Calculated properties

rutile NbO$_{2}$ was studied in r²SCAN, where its cell volume V (6 atoms) equals 70.61 Å³. Within r²SCAN, WSr$_{2}$O$_{4}$S in P2/c is found to have a unit cell volume (Z = 4) of 623.0 Å³. Mg2AlTaN4 in Pmn21 was studied in r²SCAN, where its cell volume equals 197.3 Å³ and its number of formula units Z equals 2. La3PdCu3 in Cmcm was studied in r²SCAN, where its unit cell volume equals 623.0 Å³ and its number of atoms in the cell equals 28. Au$_{4}$Ru$_{4}$Mo$_{3}$Ta in Imm2 was studied in PBEsol, where its unit cell volume (24 atoms) equals 373.6 Å³. Within PBEsol, AlZnAsTe in R3m is found to have a unit cell volume (hexagonal axes, Z = 3) of 302.6 Å³. ScTa5C5 in C2/m was studied in r²SCAN, where its volume of the unit cell equals 265.3 Å³ and its number of formula units Z equals 2. double perovskite NbScBa$_{2}$O$_{6}$ was studied in N12, where its conventional cell volume equals 545.0 Å³ and its number of formula units Z equals 4. Y2Ge2O5 in P-3m1 was studied in rev-vdW-DF2, where its cell volume (9 atoms) equals 132.7 Å³. Within PBE, Heusler SnMnNi$_{2}$ is found to have a unit cell volume of 222.5 Å³ and a number of formula units Z of 4. MoSiSb in P4/nmm was studied in r²SCAN, where its volume of the conventional unit cell equals 104.9 Å³ and its number of atoms in the cell equals 6. SrHgAsBr in Pmm2 was studied in LDA (remark: doubtful: it relaxed to a cell whose proportions differ from the given one's by over 8%), where its conventional cell volume equals 103.0 Å³ and its number of formula units Z equals 1. Within PBEsol, PbMnO$_{3}$ in R3c (remark: not the ground state) is found to have a unit cell volume (hexagonal axes, Z = 6) of 336.6 Å³. Within r²SCAN+rVV10, Ga4GeSb2Se in I-4 is found to have a unit-cell volume of 414.1 Å³, a number of atoms in the cell of 16 and a volume per atom of 25.88 Å³. Within HSE03, InGa3BBi5 in R3m is found to have a unit cell volume (hexagonal axes) of 933.2 Å³ and a number of formula units Z of 3. Within PBE, MoReO$_{6}$ in Cmmm is found to have a unit-cell volume (Z = 6) of 719.4 Å³. Within PBEsol, Ga$_{4}$Rh$_{2}$IrSr in R-3m is found to have a volume of the unit cell (hexagonal axes) of 420.2 Å³ and a number of formula units Z of 3. IrMn$_{7}$ in I4/mmm was studied in r²SCAN (remark: doubtful), where its volume of the unit cell (Z = 2) equals 229.1 Å³. Cd$_{2}$Au$_{4}$Sr in I4/mmm was studied in r²SCAN, where its volume of the conventional unit cell equals 295.0 Å³, its number of formula units Z equals 2 and its volume per atom equals 21.07 Å³. AgGa2AsSe2 in I-4m2 was studied in PBEsol, where its unit-cell volume equals 286.0 Å³ and its number of formula units Z equals 2. Li$_{2}$Sr$_{2}$STeF$_{2}$ in P4mm was studied in rev-vdW-DF2, where its unit cell volume (Z = 1) equals 157.2 Å³. InVNAs in R3m was studied in r²SCAN (remark: doubtful), where its unit cell volume (hexagonal axes) equals 206.9 Å³ and its number of atoms in the cell equals 12. NiTi$_{6}$Sb$_{2}$ in P-62m was studied in r²SCAN, where its volume of the conventional unit cell equals 157.1 Å³ and its number of atoms in the cell equals 9. Within PBEsol, Pb2ZrSnO6 in Amm2 is found to have a conventional cell volume of 281.3 Å³ and a number of atoms in the cell of 20.